When the (10-10) surface of Ba3P6O6N8 in P-3 is calculated with r2SCAN meta-GGA, the surface energy is 0.8 J/m². We ran r²SCAN+rVV10 on the cubic NaCrF<sub>6</sub> (001) surface in Fm-3m, cubic (film 12.2 angstroms in thickness) (remark: doubtful: the reference from which the result counts may be unsound) and found that its surface energy is 0.0 J/m².